Au₆ZnGa₂ (space group C2/m, monoclinic) / DFT (r2SCAN) / volume: 18.8 Å³/atom
Ba₃Ga₄Ge₂ (space group C2/m, monoclinic) / DFT (r2SCAN) / volume: 28.1 Å³/atom
NbWMo₄ (space group Cmm2, orthorhombic) / HSE12 / volume: 15.8 Å³/atom
Ca₂Pd₄InGe₃ (space group P-4m2, tetragonal) / DFT (r2SCAN) / volume: 19.5 Å³/atom
In₃Al₃As₂Sb₄ (space group P3m1, trigonal) / optB86b-vdW / volume: 30.4 Å³/atom
Tl₂PbPaBr₈ (space group P2/m, monoclinic) / r2SCAN+rVV10 / volume: 38.2 Å³/atom
Ta2NbSiC4 (space group P3m1) / DFT (PBEsol) / volume: 13.0 Å³/atom
Ti₂InN (space group R3m, rhombohedral) / DFT (r2SCAN) / volume: 14.3 Å³/atom
BaCu₄Ge₂ (space group R-3m, rhombohedral) / DFT (r2SCAN) / volume: 18.0 Å³/atom
Sc₅As₄Te (space group Immm, orthorhombic) / DFT (r2SCAN) / volume: 21.5 Å³/atom
ordered Cd₀.₆Mg₀.₄Te (space group R3m, rhombohedral), +0.8% biaxial strain in the (0001) plane / PET-OMAD-S (machine-learned potential) / volume: 34.2 Å³/atom
VMoNbC₃ (space group Imm2, orthorhombic) / DFT (PBEsol) / volume: 10.0 Å³/atom